RPBE predicts that the (001) surface of Gd₃Rh₄As₄ (gadolinium rhodium arsenide) (space group Pmmm) has an energy of hydrogen adsorption with the revised Perdew–Burke–Ernzerhof (RPBE) functional of -0.12 eV, an E_ads of CH₃ (RPBE) of 0.69 eV and a DFT-RPBE adsorption energy of atomic hydrogen minus that of CH₃ of -0.81 eV.
RPBE predicts that the (101) surface of MgNiSi (magnesium nickel silicide) (space group Pnma) has an energy of hydrogen adsorption with the revised Perdew–Burke–Ernzerhof (RPBE) functional of -0.09 eV.
RPBE predicts that the (110) surface of MnPtSb (manganese platinum antimonide) (space group F-43m) has an energy of hydrogen adsorption with the revised Perdew–Burke–Ernzerhof (RPBE) functional of -0.10 eV, an E_ads of CO (RPBE) of -0.71 eV and a DFT-RPBE adsorption energy of atomic hydrogen minus that of CO of 0.61 eV.
RPBE gives the (0001) surface of GdCo3 (space group R-3m) an energy of hydrogen adsorption with the revised Perdew–Burke–Ernzerhof (RPBE) functional of -0.89 eV, an energy of nitrogen adsorption with the revised Perdew–Burke–Ernzerhof (RPBE) functional of -1.42 eV and a RPBE adsorption energy difference E_ads(H) − E_ads(N) of 0.53 eV.
RPBE predicts that the (0001) surface of Cu-Ga compound Cu₃Ga (space group P6₃/mmc) (remark: relaxed again to a volume 8% larger than its try's) has an energy of hydrogen adsorption with the revised Perdew–Burke–Ernzerhof (RPBE) functional of -0.09 eV, an E_ads of CH₃ (RPBE) of 1.36 eV and a DFT-RPBE adsorption energy of atomic hydrogen minus that of CH₃ of -1.46 eV.
RPBE predicts that the (101) surface of Y-Pt-Al compound YPtAl (space group Pnma) has an energy of hydrogen adsorption with the revised Perdew–Burke–Ernzerhof (RPBE) functional of -0.47 eV.
RPBE gives the (100) surface of CrMn₂SnC (chromium manganese tin carbide) (space group P4/mmm) an energy of hydrogen adsorption with the revised Perdew–Burke–Ernzerhof (RPBE) functional of -0.24 eV, an E_ads of CH₃ (RPBE) of 1.07 eV and a DFT-RPBE adsorption energy of atomic hydrogen minus that of CH₃ of -1.31 eV.
RPBE gives the (103) surface of ThPd2Si2 (space group I4/mmm) an energy of hydrogen adsorption with the revised Perdew–Burke–Ernzerhof (RPBE) functional of -0.26 eV, an E_ads of CO (RPBE) of -1.04 eV and a DFT-RPBE adsorption energy of atomic hydrogen minus that of CO of 0.77 eV.